1. CsHO<sub>7</sub>S<sub>2</sub> in P-1, negative charge carriers (e⁻): r2SCAN + SOC Seebeck coefficient S at T = 600 K and doping concentration 1e+18 cm⁻³ -515 uV/K, Seebeck coefficient S at T = 600 K and doping concentration 1e+19 cm⁻³ -319 uV/K, Seebeck coefficient S at T = 600 K and doping concentration 1e+20 cm⁻³ -141 uV/K
2. Bi<sub>2</sub>LaO<sub>4</sub>Se in P4/mmm: r2SCAN Re(ε) at 633 nm 4.8, imaginary permittivity ε″ at 633 nm 1.3
3. CH<sub>4</sub> in I-43m: PET-OMAD-S+D3(BJ) (machine-learned potential) cell volume per atom 8.9 Å³/atom
4. BaCuF<sub>8</sub>Na<sub>2</sub> in P-1: HSE06 calculated lowest direct bandgap 3.57 eV